First-principles data

Task: estimate the DFT-PBEsol result for Mg2InTaO6 (space group R3).
Answer: magnetic moment 0.00 μB/formula unit

Task: estimate the r2SCANh result for Cu16Cd8GeSi7Se24S8 (space group Cm).
Answer: M_tot per f.u. 0.00 μ_B